Simulation summary

With HSEsol, we obtain for VRu2Si (Fm-3m) (remark: not the ground state) a magnetic moment of 1.0 μB/formula unit. Calculations on SrEuH4 (P21/m) with r2SCAN+rVV10 yield a net magnetic moment of 7.00 μB per formula unit. With r2SCAN+rVV10, we obtain for As₂Te₃ (P6₃cm) a magnetic moment per formula unit of 0.00 μB. With DFT-r2SCAN, we obtain for Cr₃Pt₂N₂ (P-3m1) a total spin moment per formula unit of 0.00 μB. Calculations on calcite-type VBO₃ with DFT-r2SCAN yield a magnetic moment of 2.0 μB/formula unit. Calculations on Mg3B2CrO8 (Pc) with PBE+U (remark: another spin order may be lower) yield a magnetic moment per formula unit of 2.00 μB. Calculations on Ta₄VB₄ (C2/m) with DFT-PBE yield a total magnetic moment per formula unit of 0.00 μB. Calculations on Sc₅Bi₄Te (I4/m) with DFT-PBEsol yield a magnetic moment of 0.00 μB/formula unit. With DFT-PBEsol, we obtain for HfTiSi (I4/mmm) a magnetic moment per formula unit of 0.00 μB. With DFT-r2SCAN, we obtain for WMoTe₄ (P-6m2) a magnetic moment of 0.00 μB per formula unit. Calculations on 6H-A phase of Ba₃NiSb₂O₉ with DFT-r2SCAN yield a total magnetic moment of 0.00 μB/formula unit. Calculations on MnZn₄Se₅ (R3m) with DFT-PBEsol (remark: other calculations of this phase find no net moment) yield a net magnetic moment of 5.0 μB per formula unit. With DFT-r2SCAN, we obtain for LiZnBO3 (P-1) a total magnetic moment per formula unit of 0.00 μB. Calculations on NaTaN₂ (Pmmn) with r2SCAN+rVV10 yield a magnetic moment per formula unit of 0.00 μB. With DFT-r2SCAN, we obtain for Ag3InGeO5 (Amm2) a magnetic moment of 0.00 μB/formula unit. Calculations on Ba₂Sm₂MnFe₃O₁₁ (P1) with DFT-r2SCAN (remark: 4f moments left out; the magnetic order is undecided) yield a net moment of 4.00 μB/formula unit. With DFT-r2SCAN, we obtain for MgCo₂O₃ (Cmc2₁) (remark: other calculations of this phase find no net moment) a total magnetic moment per formula unit of 6.0 μB. With DFT-HSE06, we obtain for GdSc₂ZnN (P4/mmm) (remark: another spin order may be lower) a total magnetic moment of 7.30 μB per formula unit. Calculations on Gd3FeIn (Pm-3m) with DFT-PBEsol (remark: another spin order may be lower) yield a magnetic moment of 21.06 μB per formula unit. Calculations on CuCoCl3Br (P1) with DFT-HSE06 (remark: doubtful) yield a total magnetic moment per formula unit of 0.00 μB. Calculations on GeCr₂SiTe₆ (R3) with PBE+D3(BJ) (remark: another spin order may be lower) yield a magnetic moment per formula unit of 6.0 μB. With DFT-r2SCAN, we obtain for MnAsS₄ (C2/m) a magnetic moment of 2.28 μB/formula unit. Calculations on K₄WTcSb₂F₂₄ (Pmmm) with DFT-r2SCAN (remark: the magnetic order is undecided) yield a total magnetic moment per formula unit of 3.00 μB. With r2SCAN+D4, we obtain for tetradymite-type Bi₂Te₂Se (R-3m) a magnetic moment of 0.00 μB per formula unit.